Computed values

CaFe₂Ga₉ (space group P6/mmm) was studied in r²SCAN, where its magnetic moment equals 0.00 μB/formula unit. Within r²SCAN, orthorhombic perovskite CeMnO₃ is found to have a magnetic moment per formula unit of 5.0 μB. Within r²SCAN-L, CoMn₂Ni (space group Cmmm) (remark: another spin order may be lower) is found to have a net magnetic moment of 3.20 μB per formula unit. Within PBEsol+SOC, FeLuNS (space group P4/mmm) (remark: not the ground state) is found to have a total spin moment of 3.28 μB per formula unit. FeMnO₆Te (space group Pc) was studied in r²SCAN+U, where its net magnetic moment per formula unit equals 1.00 μB. Within r²SCAN, γ-brass Fe₂Zn₁₁ is found to have a total spin moment per formula unit of 3.66 μB. Within r²SCAN, Al₄Fe₂MnNi (space group R3̄m) is found to have a net magnetic moment of 0.00 μB per formula unit. Co₂Ni₄Pt₃ (space group C2/m) was studied in GGA-PBEsol, where its magnetic moment equals 7.52 μB per formula unit. Ba4RhBi (space group C2/c) was studied in r²SCAN, where its magnetic moment equals 0.28 μB per formula unit. barium hexafluoroiridate(IV) (space group R3̄m) was studied in SCAN, where its magnetic moment equals 1.00 μB/formula unit. Within SCAN+rVV10, Cs₂Li₂O₄Rh (space group Immm) (remark: other calculations of this phase find no net moment) is found to have a magnetic moment per formula unit of 1.00 μB. lithium chloride (space group I4̄3d) was studied in r²SCAN+rVV10, where its total magnetic moment per formula unit equals 0.00 μB. Within HSE06, Au₂BaSe₂ (space group I4₁/amd) is found to have a net magnetic moment per formula unit of 0.00 μB. Within r²SCAN, L10 FeNi (space group P4/mmm) is found to have a total magnetic moment of 3.47 μB/formula unit. Within LDA, Mn₂MoN (space group R3m) (remark: another spin order may be lower) is found to have a total magnetic moment of 0.83 μB/formula unit. Within r²SCAN, AuCuGe (space group Pnma) is found to have a total spin moment of 0.00 μB per formula unit. AsMn₂Sb (space group P6̄m2) was studied in r²SCAN, where its magnetic moment equals 6.97 μB/formula unit. CsF₅Ni₂O (space group I4̄m2) was studied in r²SCAN+U (remark: the magnetic order is undecided), where its net moment equals 4.00 μB/formula unit. LuAP (space group Ia3̄) was studied in r²SCAN, where its total magnetic moment per formula unit equals 0.00 μB. CoN₄VW (space group P3m1) was studied in r²SCAN (remark: the magnetic order is undecided), where its net magnetic moment equals 0.16 μB per formula unit. Within HSE06, FH₁₅Mg₈ (space group Cm) is found to have a net moment of 0.00 μB per formula unit. Fe6TeSe5 (space group R32) was studied in GGA-PBE, where its magnetic moment equals 0.00 μB per formula unit. InPt₂Ti₂ (space group P4/mbm) was studied in r²SCAN, where its total magnetic moment equals 0.00 μB/formula unit. rutile vanadium dioxide (space group P4₂/mnm) was studied in GGA-PBEsol, where its net moment equals 0.99 μB/formula unit.